Computed values

| compound | space group | method | remark | result |
|---|---|---|---|---|
| Zr2NiSi3 | P63/mmc | SevenNet-0 (machine-learned potential) | - | unit cell volume (Z = 2) 176.4 Å³ |
| Ga1 In1 Li2 Se2 Te2 | #39 | r²SCAN | - | unit cell volume 905.5 Å³; number of atoms in the cell 32 |
| Au1 Si4 | #68 | MS-PBEl | - | unit cell volume 317.4 Å³; number of formula units Z 4 |
| In1 Lu2 N1 Sc1 | #123 | revTPSS | - | unit cell volume 88.54 Å³; number of atoms in the cell 5 |
| Li1 Mo1 O6 Ta1 | #113 | r²SCAN | - | unit cell volume 204.5 Å³; number of formula units Z 2 |
| Nb5C2N3 | P-6m2 | PET-OMat-S (machine-learned potential) | - | unit cell volume 113.8 Å³; number of formula units Z 1 |
| As1 Ga1 In2 Sb2 | #156 | PBE+D3(BJ) | - | unit cell volume (Z = 2) 374.7 Å³ |
| As2 Ca1 Mg1 Ra1 | #36 | r²SCAN+rVV10 | - | unit cell volume (Z = 4) 579.0 Å³ |
| Al4 La1 Rh1 Si2 | #123 | GGA-PBEsol | - | unit cell volume 142.8 Å³; number of atoms in the cell 8 |
| Co1 Ni2 Sn3 | #164 | GGA-PBEsol | - | unit cell volume (Z = 1) 91.80 Å³; volume per atom 15.30 Å³ |
| Cu4 Ga3 O8 Y1 | #12 | r²SCAN | - | unit cell volume 386.0 Å³; number of formula units Z 2 |
| As1 Ga3 In1 P3 | #6 | GGA-PBEsol | - | unit cell volume (8 atoms) 175.7 Å³; volume per atom 21.96 Å³ |
| FePt (iron platinum) | #221 | SevenNet-l3i5 (machine-learned potential) | not the ground state | unit cell volume 28.77 Å³; number of atoms in the cell 2 |
| Au1 C2 Rb1 | #131 | SevenNet-0 (machine-learned potential) | - | unit cell volume 225.3 Å³; number of formula units Z 2 |
| Ag1 Mo1 Nb2 Ru4 | #123 | GGA-PBEsol | - | unit cell volume 120.5 Å³; number of atoms in the cell 8 |
| Mo2 S1 Se5 W1 | #8 | rVV10 | - | unit cell volume (Z = 2) 376.0 Å³; volume per atom 20.89 Å³ |
| Ge1 N4 O2 Si3 | #1 | DFT-LDA | - | unit cell volume 121.4 Å³; number of atoms in the cell 10; volume per atom 12.14 Å³ |
| barite-type barium selenate | - | r²SCAN | - | unit cell volume 380.2 Å³; number of formula units Z 4 |
| Au1 I4 Rb5 | #139 | DFT-LDA | - | unit cell volume 873.8 Å³; number of formula units Z 2; volume per atom 43.69 Å³ |
| Pt2AlSi | P21/m | r²SCAN | - | unit cell volume 129.0 Å³; number of atoms in the cell 8 |
| Cd4Ca4As3PCl4 | P-6m2 | PBE+D4 | - | unit cell volume 451.4 Å³; number of atoms in the cell 16 |
| As1 In2 P1 | #115 | GGA-PBEsol | - | unit cell volume 107.1 Å³; number of formula units Z 1 |
| Al2 Cd1 W1 | #139 | HSE | - | unit cell volume (8 atoms) 129.9 Å³; volume per atom 16.24 Å³ |
| Sc2O3 | Pbcn | SevenNet-0 (machine-learned potential) | - | unit cell volume (20 atoms) 231.1 Å³ |
| Co1 Fe3 Ni4 | #35 | GGA-PBEsol | - | unit cell volume 171.2 Å³; number of atoms in the cell 16 |
| Ba1 Fe4 Se8 Sr1 | #83 | GGA-PBEsol | not the ground state | unit cell volume 302.3 Å³; number of formula units Z 1 |
| AgNi2Co3 | P4/mmm | MACE-MPA-0 (machine-learned potential) | - | unit cell volume (6 atoms) 73.04 Å³; volume per atom 12.17 Å³ |
| Al2 O6 Sr1 Ti1 | #148 | GGA-PBEsol | - | unit cell volume (hexagonal axes) 375.0 Å³; number of atoms in the cell 30 |
| Ag1 Ni2 Zr2 | #127 | r²SCAN | - | unit cell volume 164.7 Å³; number of atoms in the cell 10 |
| C7 Si6 Sn1 | #160 | r²SCAN | - | unit cell volume (hexagonal axes, 42 atoms) 466.3 Å³; volume per atom 11.10 Å³ |
| TiSi3C4 | P3m1 | GFN1-xTB (tight binding) | - | unit cell volume 90.56 Å³; number of atoms in the cell 8 |
| Y2GeS | R-3m | HSE | - | unit cell volume (hexagonal axes) 282.4 Å³; number of atoms in the cell 12 |